Calculated properties

SrMgMnF6 in P-31c by PBE+U (remark: another spin order may be lower) -> net magnetic moment per f.u. 5.00 μ_B
IrBe₂Al in F4̄3m, no. 216 by r²SCAN -> magnetic moment per formula unit 0.00 μB
CsNaSe in P4/nmm, no. 129 by r²SCAN -> magnetic moment 0.00 μB/formula unit
FeCo₈ in I4/mmm, no. 139 by r2SCAN+rVV10 -> magnetic moment per formula unit 18.17 μB
Ca₂LaCd₃ in Cmmm, no. 65 by r²SCAN -> magnetic moment 0.00 μB/formula unit
TiTcSi₂ in Pmc2₁, no. 26 by r²SCAN -> total magnetic moment 0.00 μB per formula unit
MnFe₄Si₃ in Im3̄m, no. 229 by r²SCAN -> magnetic moment 3.00 μB per formula unit
FeF4 in I41/a by HSE -> net moment per formula unit 0.00 μB
Cd₂CoC₁₀N₄O₈H₁₄Cl₄ in P1̄, no. 2 by PBEsol+SOC (remark: another spin order may be lower) -> net moment per formula unit 3.00 μB
Ti₄N in Cmmm, no. 65 by r²SCAN -> magnetic moment 0.00 μB/formula unit
Ti₂VGa₂ in P4/mbm, no. 127 by r²SCAN -> magnetic moment 0.00 μB/formula unit
NaCl-type LaTe by GGA-PBE -> magnetic moment per formula unit 0.00 μB
Y₁₂Ni₆Pb in Im3̄, no. 204 by r²SCAN -> net magnetic moment 1.80 μB per formula unit
MoCrP₂ in P6₃/mmc, no. 194 by r²SCAN -> magnetic moment 0.00 μB/formula unit
Ta5NbC6 in C2/m by r²SCAN -> magnetic moment 0.00 μB per formula unit
PuGa2 in P6/mmm by r2SCAN-L -> total spin moment 5.59 μB/formula unit
CaTmAu2 in Fm-3m by MS2 (remark: 4f moments left out) -> total magnetic moment 0.00 μB per formula unit
CdMn₇In₁₆O₃₂ in P4̄3m, no. 215 by r2SCAN+U -> net magnetic moment 5.00 μB/formula unit
Sr2HgSn in Fm-3m by r²SCAN -> net moment 0.00 μB/formula unit
AgBSe₂ in Pna2₁, no. 33 by r2SCAN+rVV10 -> magnetic moment 0.00 μB/formula unit
CoAl in P6̄m2, no. 187 by GGA-PBEsol (remark: another spin order may be lower) -> net moment per formula unit 0.58 μB
(H₃O)₄HfOsF₁₂ in P1̄, no. 2 by r2SCAN+rVV10 (remark: the magnetic order is undecided) -> net magnetic moment 2.00 μB per formula unit
CuSbS3 in R-3 by HSE -> net magnetic moment 0.00 μB per formula unit
Ni₂Mo₃O₈ in P6₃mc, no. 186 by vdW-DF-cx (remark: in its own antiferromagnetic order) -> magnetic moment 0.00 μB per formula unit